DFT results

Within DFT-r2SCAN, monoclinic Sr8Ca2Mg (C2/m) is found to have an rms Fermi velocity ⟨v_F²⟩^(1/2) of 2.06 ×10⁵ m/s and a largest intraband plasma frequency of 1.49 eV.